TM run on WCrMn4 in F-43m, Fe substituting for W, 1 in 4 (remark: doubtful: it includes the strain energy of another functional's geometry) finished: substitution energy E_sub = 0.7 eV